DFT results

SevenNet-0+D3(BJ) (machine-learned potential) run on ZrLi2O3 (space group Cmmm, orthorhombic) finished: cell volume = 129.9 Å³, number of atoms in the cell = 12, volume per atom = 10.82 Å³